According to r²SCAN, barium peroxide in Pnma has a unit cell volume of 199.9 Å³, a number of formula units Z of 4 and a volume per atom of 16.66 Å³. At the SevenNet-0 (machine-learned potential) level, Fe$_4$Ni$_5$PtV$_2$ in I4mm shows a unit cell volume of 286.5 Å³, a number of formula units Z of 2 and a volume per atom of 11.94 Å³. At the GGA-PBE level, Au in Fm-3m shows a unit cell volume (4 atoms) of 71.82 Å³. According to r2SCANh, Ca$_{15}$Ge$_{16}$O$_{48}$Sn in Cm has a unit cell volume of 1650 Å³ and a number of formula units Z of 2. At the GGA-PBEsol level, erbium monosulfide in Fm$\bar{3}$m (remark: not the ground state) shows a unit cell volume (Z = 4) of 163.3 Å³. According to PET-MAD-S 1.6+D3(BJ) (machine-learned potential), AsIn$_2$P in P$\bar{4}$m2 has a unit cell volume of 106.6 Å³ and a number of formula units Z of 1. According to r²SCAN, Nd₄CuTe₃ in Pm3̄m has a unit cell volume of 248.6 Å³, a number of atoms in the cell of 8 and a volume per atom of 31.07 Å³. According to r²SCAN, ScAgSTe in Pmm2 has a unit cell volume (4 atoms) of 93.83 Å³. At the DFT-LDA level, Ag$_2$GaInSe$_4$ in P$\bar{3}$m1 shows a unit cell volume of 201.0 Å³ and a number of formula units Z of 1. According to r²SCAN, BaCdGa in P6$_3$/mmc has a unit cell volume of 184.5 Å³ and a number of atoms in the cell of 6. According to GGA-PBEsol, silver indium selenide in R$\bar{3}$m has a unit cell volume (hexagonal axes) of 260.1 Å³ and a number of formula units Z of 3. According to vdW-DF3-opt2, HgIn$_2$Te$_4$ in I$\bar{4}$2m has a unit cell volume of 491.0 Å³ and a number of atoms in the cell of 14.